{"formula": "clinohedrite (CaZnSiO4·H2O)", "xc": "r2SCAN", "bulk modulus B [GPa]": 97}
{"formula": "La2ZnGa2", "sg": "C2/m", "xc": "r2SCAN", "bulk modulus B [GPa]": 56}